Q: What does r2SCAN meta-GGA give for the ScRe₂/AlGaN₂ (0001̄) contact?
A: The interface energy is 0.73 J/m².